DFT results

When tetragonal FeSbO₄ [I4₁/a] is calculated with r2SCAN+U, the volume of the unit cell (48 atoms) is 534.2 Å³.
When InGaPoSe2 [Cc] is calculated with GGA-PBEsol, the conventional cell volume is 624.9 Å³, the number of formula units Z is 4 and the volume per atom is 31.24 Å³.
We ran r2SCAN+D3(BJ) on monoclinic Mo₃TaSSe₇ [Pm] and found that its unit cell volume is 246.2 Å³, its number of formula units Z is 1 and its volume per atom is 20.51 Å³.
When tetragonal BiGaPd₂Hf₂ [P4̄m2] is calculated with PET-OMat-S+D3(BJ) (machine-learned potential), the unit cell volume is 122.7 Å³ and the number of atoms in the cell is 6.
When CsNaLi6Si8O20 [P-1] is calculated with r2SCAN+rVV10, the volume of the unit cell is 946.1 Å³ and the number of formula units Z is 2.
When cubic NiSr₂H₄ [P2₁3] is calculated with r²SCAN, the conventional cell volume (Z = 4) is 430.9 Å³ and the volume per atom is 15.39 Å³.
When SiO2 [P6322] is calculated with r²SCAN, the volume of the unit cell (12 atoms) is 189.2 Å³.
We ran r²SCAN on tetragonal RuTiZr [I4mm] and found that its unit-cell volume (6 atoms) is 102.6 Å³.